Simulation summary

formula & symmetry & theory & remark & result \\
\hline
CoPt2Zn & #47 & r²SCAN & - & magnetic moment on the cobalt atom 2.21 μB; magnetic moment on the platinum atom 0.20 μB \\
C8H14NO7V & P-1 & HSE06 & - & calculated band gap E_g 3.5 eV \\
C13H12ClCuN9S & #36 & r2SCAN+rVV10 & - & calculated direct band gap 1.37 eV \\
Ag3Sn(001) on a ScAlN2(100) [wurtzite (11-20)] substrate & - & r2SCAN+rVV10 & this method failed a lab check: work of separation & work per unit area to separate the interface into two free surfaces 1.30 J/m2 \\